trigonal LaTiVO6 (space group P3) | DFT (r2SCAN) | lanthanum 5d occupation number per atom 1.0 | occupied La 5d band centre relative to the VBM -2.59 eV | lanthanum 4f occupation number per atom 0.2 | occupied La 4f band centre relative to the VBM -1.47 eV | titanium 3d occupation number per atom 2.0 | occupied Ti 3d band centre relative to the VBM -2.61 eV
cubic VMnRuZn (space group F-43m) | DFT (r2SCAN) | vanadium 3d occupation number per atom 3.9 | centroid of the occupied V 3d PDOS (E_F = 0) -2.40 eV | manganese 3d occupation number per atom 5.7 | centroid of the occupied Mn 3d PDOS (E_F = 0) -3.04 eV | ruthenium 4d occupation number per atom 7.6 | centroid of the occupied Ru 4d PDOS (E_F = 0) -2.83 eV
tetragonal Zr2NbIn (space group P4/mmm) | DFT (r2SCAN) | indium 5p occupation number per atom 2.4 | centroid of the occupied In 5p PDOS (E_F = 0) -2.34 eV
Rb3Tl3CrBr8 (space group C2/m) | r2SCAN+U+rVV10 | rubidium 4p occupation number per atom 6.0 | occupied Rb 4p band centre relative to the VBM -10.68 eV | thallium 6s occupation number per atom 2.0 | occupied Tl 6s band centre relative to the VBM -4.44 eV | thallium 6p occupation number per atom 0.8 | chromium 3d occupation number per atom 4.6
Ba2CrSnO6 (space group I4/mmm) | r2SCAN+U | barium 5p occupation number per atom 5.9 | occupied Ba 5p band centre relative to the VBM -10.31 eV | chromium 3d occupation number per atom 4.0 | occupied Cr 3d band centre relative to the VBM -2.98 eV | tin 5s occupation number per atom 0.6 | occupied Sn 5s band centre relative to the VBM -7.04 eV
monoclinic C10H12CuN6S2 (space group P2_1/c) | r2SCAN+rVV10 | copper 3d occupation number per atom 9.2 | occupied Cu 3d band centre relative to the VBM -2.55 eV | carbon 2p occupation number per atom 2.7 | occupied C 2p band centre relative to the VBM -5.23 eV | nitrogen 2p occupation number per atom 3.5 | occupied N 2p band centre relative to the VBM -4.74 eV
monoclinic Ca4Al2Si2O11 (space group C2) | DFT (r2SCAN) | aluminum 3p occupation number per atom 0.7 | occupied Al 3p band centre relative to the VBM -4.51 eV | silicon 3p occupation number per atom 0.9 | occupied Si 3p band centre relative to the VBM -4.51 eV | oxygen 2p occupation number per atom 5.3 | occupied O 2p band centre relative to the VBM -2.68 eV
orthorhombic KCuAlF6 (space group Pnma) | r2SCAN+U | fluorine 2p occupation number per atom 5.7 | occupied F 2p band centre relative to the VBM -2.82 eV
tetragonal La2RhPd3Ge4 (space group P-4m2) | DFT (r2SCAN) | palladium 4d occupation number per atom 9.2 | centroid of the occupied Pd 4d PDOS (E_F = 0) -3.79 eV | germanium 4s occupation number per atom 1.4 | centroid of the occupied Ge 4s PDOS (E_F = 0) -8.89 eV | germanium 4p occupation number per atom 2.7 | centroid of the occupied Ge 4p PDOS (E_F = 0) -3.24 eV
hexagonal DyRhIn (space group P-62m) | DFT (r2SCAN) | dysprosium 5d occupation number per atom 2.0 | centroid of the occupied Dy 5d PDOS (E_F = 0) -2.38 eV | rhodium 4d occupation number per atom 8.5 | centroid of the occupied Rh 4d PDOS (E_F = 0) -2.25 eV | indium 5s occupation number per atom 1.1 | centroid of the occupied In 5s PDOS (E_F = 0) -6.01 eV
Sc2Cr2Co15 (space group R-3m) | DFT (r2SCAN) | scandium 3d occupation number per atom 1.9 | centroid of the occupied Sc 3d PDOS (E_F = 0) -2.38 eV | chromium 3d occupation number per atom 5.1 | centroid of the occupied Cr 3d PDOS (E_F = 0) -2.28 eV | cobalt 3d occupation number per atom 7.8 | centroid of the occupied Co 3d PDOS (E_F = 0) -2.88 eV
tetragonal Ni7Sn2SiP2 (space group I4/mmm) | DFT (r2SCAN) | nickel 3d occupation number per atom 8.9 | centroid of the occupied Ni 3d PDOS (E_F = 0) -2.36 eV | tin 5s occupation number per atom 1.6 | centroid of the occupied Sn 5s PDOS (E_F = 0) -7.24 eV | tin 5p occupation number per atom 2.6 | centroid of the occupied Sn 5p PDOS (E_F = 0) -3.45 eV